{"formula": "TiNi2Si2", "sg": "Fmmm", "xc": "HISS", "conventional cell volume [Å³]": 248.7, "number of formula units Z": 4}
{"formula": "Cs₂SiSb₂", "sg": "Ibam, #72", "xc": "r2SCAN meta-GGA", "unit cell volume (20 atoms) [Å³]": 872.0}
{"formula": "barium gold arsenide BaAuAs", "sg": "P6₃/mmc, #194", "xc": "optPBE-vdW", "cell volume [Å³]": 170.0, "number of atoms in the cell": 6, "volume per atom [Å³]": 28.33}
{"formula": "LaTlSe2", "sg": "R-3m", "xc": "r2SCAN meta-GGA", "unit cell volume (hexagonal axes) [Å³]": 388.7, "number of atoms in the cell": 12}
{"formula": "Sc6F", "sg": "P-31m", "xc": "r2SCAN meta-GGA", "cell volume V (7 atoms) [Å³]": 150.7}
{"formula": "TlIBr₂", "sg": "R3̄m, #166", "xc": "r2SCAN+rVV10", "volume of the unit cell (hexagonal axes, Z = 3) [Å³]": 532.6, "volume per atom [Å³]": 44.38}
{"formula": "barium strontium hafnium oxide BaSrHf₂O₆", "sg": "Amm2, #38", "xc": "DFT-LDA", "unit cell volume (20 atoms) [Å³]": 275.3}
{"formula": "barium zirconium titanium oxide Ba₂ZrTiO₆", "sg": "Pmm2, #25", "xc": "DFT (PBE)", "unit cell volume (10 atoms) [Å³]": 142.8}
{"formula": "copper selenide Cu₂Se", "sg": "Pn3̄m, #224", "xc": "SevenNet-0+D3(BJ) (machine-learned potential)", "unit cell volume (6 atoms) [Å³]": 139.8, "volume per atom [Å³]": 23.30}
{"formula": "ScPd₄Al₃ intermetallic", "sg": "R3̄m, #166", "xc": "r2SCAN meta-GGA", "unit cell volume (hexagonal axes) [Å³]": 362.6, "number of formula units Z": 3}
{"formula": "tungsten rhenium sulfide WReS₄", "sg": "P6̄m2, #187", "xc": "r2SCAN+D3(BJ)", "unit cell volume [Å³]": 108.1, "number of atoms in the cell": 6}
{"formula": "Mn₂Ni₂Be intermetallic", "sg": "P4/mmm, #123", "xc": "r2SCAN+rVV10", "unit cell volume [Å³]": 108.6, "number of formula units Z": 2, "volume per atom [Å³]": 10.86}
{"formula": "MoW₃Pt₄ intermetallic", "sg": "Fmm2, #42", "xc": "vdW-DF2", "cell volume (32 atoms) [Å³]": 536.2}
{"formula": "LiAcSb₂Se", "sg": "P2₁/m, #11", "xc": "r2SCAN+rVV10", "unit-cell volume (10 atoms) [Å³]": 269.8}
{"formula": "NiCu₅ intermetallic", "sg": "C2/m, #12", "xc": "DFT (PBEsol)", "unit cell volume (Z = 2) [Å³]": 132.9}
{"formula": "Au₃Pd intermetallic", "sg": "Pmm2, #25", "xc": "r2SCAN meta-GGA", "volume of the unit cell [Å³]": 67.48, "number of atoms in the cell": 4}
{"formula": "cesium nickel sulfide Cs₂Ni₃S₄", "sg": "Fmmm, #69", "xc": "r2SCAN+rVV10", "volume of the unit cell (Z = 4) [Å³]": 847.8}
{"formula": "In₃Al₂As₂P₃", "sg": "Imm2, #44", "xc": "PET-OMAD-S+D3(BJ) (machine-learned potential)", "unit cell volume [Å³]": 472.6, "number of formula units Z": 2}
{"formula": "alpha-MnTe", "sg": "P63/mmc", "xc": "r2SCAN+rVV10", "cell volume V (4 atoms) [Å³]": 96.16}
{"formula": "silver gold niobium oxide Ag₂AuNbO₄", "sg": "P6̄m2, #187", "xc": "DFT (PBEsol)", "volume of the unit cell [Å³]": 113.7, "number of atoms in the cell": 8}
{"formula": "Hf₂GeSiTe₂", "sg": "Pccm, #49", "xc": "r2SCAN meta-GGA", "cell volume (12 atoms) [Å³]": 280.4}
{"formula": "AgGaSTe", "sg": "Cc, #9", "xc": "HSE06 hybrid DFT", "unit cell volume [Å³]": 415.9, "number of atoms in the cell": 16}
{"formula": "beryllium cobalt germanide BeCo₂Ge", "sg": "Fm3̄m, #225", "xc": "RPBE", "cell volume V (Z = 4) [Å³]": 170.4}
{"formula": "gold indium iodide AuInI₄", "sg": "I4̄, #82", "xc": "PBEsol+D3", "cell volume V (12 atoms) [Å³]": 434.2, "volume per atom [Å³]": 36.18}